At the r2SCAN with HSE06 band edges level, Fe on Sn's site in Cu2SnS3 (Cc) (in the growth that favours it most) (remark: further charges may be stable) shows an energy of defect formation with the Fermi level at the gap centre of 0.46 eV.
At the r²SCAN level, orthorhombic B<sub>6</sub>Lu<sub>2</sub>Os (Pbam) shows a mean Bader charge on lutetium atoms of 1.71 e, a mean Bader charge on osmium atoms of -0.16 e and a mean Bader charge on boron atoms of -0.55 e.
According to r2SCAN with HSE06 band edges, the point defect V<sub>Si</sub> in monoclinic CaGeO<sub>5</sub>Si (C2/c) (in the growth that favours it most) (remark: further charges may be stable) has an energy of defect formation with the Fermi level at the gap centre of 5.28 eV.
According to r²SCAN, Sc5ZrGa6 (Cmmm) has an unscreened Drude plasma energy of 3.48 eV, a lowest bare plasma energy over all polarisations of 3.28 eV, a lowest plasmon energy of 14.62 eV, a localised surface plasmon Q factor (−ε<sub>1</sub>/ε<sub>2</sub>) for 633 nm light of 0.09, a fraction of incident sunlight absorbed by an opaque specimen of 41 % and a visible light transmission (VLT) through a 10 nm film of 19 %.
At the r²SCAN level, triclinic Ag<sub>2</sub>F<sub>8</sub>RbTi (P-1) shows an electric field gradient V<sub>zz</sub> at Ti of 1.24 ×10²¹ V/m², an EFG asymmetry (Ti) of 0.97, an absolute value of eQV_zz/h at the titanium nucleus of 7.40 MHz and a Ti NQR frequency ν<sub>NQR</sub> (highest line) of 1.42 MHz.
At the r2SCAN+rVV10 level, orthorhombic BiMg<sub>5</sub>Sb<sub>2</sub> (Immm) shows a CIELAB lightness of 72, an a* coordinate in CIELAB color space of 1, a color parameter b* of 0.00 and a chroma C* of 1.
According to r²SCAN, Ag2GeHgO4 (Fmm2) (remark: has imaginary modes) has a phonon ω<sub>min</sub> (imaginary modes negative) of -34 cm⁻¹.
At the band alignment in G0W0 (on r2SCAN's bands) level, orthorhombic BaO<sub>4</sub>Sm<sub>2</sub>(001) (Pnma) (remark: 4f levels left out) shows a G0W0 ionization potential of the most stable surface of 6.18 eV and a surface EA (G0W0) of 0.98 eV.
At the HSE level, monoclinic Ca<sub>2</sub>Cs<sub>2</sub>O<sub>6</sub>Te (C2/m) shows a calculated energy band gap of 4.40 eV.
At the r²SCAN level, Sc2NiCu3 (R-3m) shows a mean Bader charge on scandium atoms of 1.50 e, a mean Bader charge on nickel atoms of -0.87 e and a mean Bader charge on copper atoms of -0.71 e.
At the r²SCAN level, orthorhombic CaH<sub>7</sub>Na<sub>5</sub> (Cmcm) shows an electron band mass of 0.73 mₑ.
According to r2SCAN+D4, Sb4As2Te3 (R-3m) has a cell volume per atom of 30.6 A^3/atom.